C15H15NO3 (P2_1) was studied in r²SCAN+rVV10, where its unit-cell volume equals 607.2 Å³, its number of formula units Z equals 2 and its volume per atom equals 8.930 Å³. Within r²SCAN, Cu2GaAlO4 (P-6m2) is found to have a unit-cell volume of 166.3 Å³ and a number of atoms in the cell of 16. Si3Sn2C (P321) was studied in PBEsol+D3(BJ), where its unit-cell volume equals 232.9 Å³, its number of atoms in the cell equals 12 and its volume per atom equals 19.41 Å³. In2PSb (I-42d) was studied in PET-MAD-S 1.6 (machine-learned potential), where its unit-cell volume equals 478.7 Å³, its number of formula units Z equals 4 and its volume per atom equals 29.92 Å³. MnCr2 (Cmcm) was studied in r²SCAN, where its unit-cell volume equals 166.2 Å³, its number of formula units Z equals 4 and its volume per atom equals 13.85 Å³. Within GGA-PBEsol, Au2PbGa2 (P63/mmc) is found to have a unit-cell volume (Z = 2) of 211.9 Å³. Sc6HfZrO2 (Cm) was studied in HSE06, where its unit-cell volume equals 383.6 Å³, its number of formula units Z equals 2 and its volume per atom equals 19.18 Å³. Cs2MnH6 (Fm-3m) was studied in GGA-PBEsol, where its unit-cell volume equals 687.4 Å³ and its number of formula units Z equals 4. Sn2MgCs2Sb4 (Ibam) was studied in GGA-PBE, where its unit-cell volume equals 1510 Å³ and its number of atoms in the cell equals 36. Within HSE06, In2ScYN4 (P4/mmm) is found to have a unit-cell volume of 102.4 Å³ and a number of formula units Z of 1. ZnV (Cmmm) was studied in r²SCAN, where its unit-cell volume equals 326.6 Å³, its number of formula units Z equals 12 and its volume per atom equals 13.61 Å³. Within LDA, CdZnTe2 (R3m) is found to have a unit-cell volume (hexagonal axes) of 364.3 Å³ and a number of formula units Z of 3. Within r²SCAN, PtCo3Si4 (R3) is found to have a unit-cell volume (hexagonal axes, 24 atoms) of 275.6 Å³. CdSnAsBi (I2_12_12_1) was studied in HSE06, where its unit-cell volume equals 525.6 Å³ and its number of atoms in the cell equals 16. Within r²SCAN, Ca2Pt3Si5 (Ibam) is found to have a unit-cell volume of 687.2 Å³ and a number of atoms in the cell of 40. Within GGA-PBEsol, MnCoP8 (C2/c) is found to have a unit-cell volume (40 atoms) of 572.8 Å³ and a volume per atom of 14.32 Å³. ZrSc2O (P6_3/mmc) was studied in GGA-PBEsol, where its unit-cell volume (8 atoms) equals 134.4 Å³ and its volume per atom equals 16.80 Å³. WK4O5 (I4) was studied in r²SCAN, where its unit-cell volume (Z = 2) equals 351.0 Å³. ZnHgO2 (P3m1) was studied in MACE-MPA-0+D3(BJ) (machine-learned potential), where its unit-cell volume equals 176.4 Å³ and its number of formula units Z equals 3. Within GGA-PBEsol, Sn2CuAu (P-3m1) is found to have a unit-cell volume of 81.14 Å³, a number of formula units Z of 1 and a volume per atom of 20.29 Å³. TiSnBa2O6 (Amm2) was studied in rigid-ion Morse (force field) (remark: doubtful), where its unit-cell volume (20 atoms) equals 268.8 Å³. BiSc2La2Sb (I4mm) was studied in r²SCAN, where its unit-cell volume equals 353.9 Å³ and its number of atoms in the cell equals 12. cubic Y3KF10 was studied in r²SCAN, where its unit-cell volume equals 1537 Å³ and its number of atoms in the cell equals 112. YSAt (P21/m) was studied in HSE03, where its unit-cell volume (Z = 2) equals 232.8 Å³.